Simulation summary

We ran r²SCAN and r²SCAN+rVV10 on TlBr2 (space group Pnna) and found that its highest polar longitudinal optical phonon frequency is 207 cm^-1.
When double perovskite Ba2LuTaO6 is calculated with r2SCAN meta-GGA (remark: has imaginary modes), the highest polar longitudinal optical phonon frequency is 693 cm^-1.